Calculated properties

With MACE-MPA-0 (machine-learned potential), we obtain for a neutral vanadium-on-gallium antisite defect in V5Ga2C3 (R-3m, #166) (40-atom supercell, referenced to the pure elements) a formation enthalpy of 1.2 eV.
Calculations on a neutral O vacancy in BeMnHfO4 (Pnma) (O-rich) with r²SCAN+U yield a formation enthalpy of 6.7 eV.
Calculations on a neutral missing sulfur atom (site 3 of 5) in Hf5S5Se3Te2 (Cm, #8) (30-atom supercell, referenced to the pure elements) with mBEEF (remark: doubtful: it includes the strain energy of another functional's geometry) yield a formation enthalpy of 4.0 eV.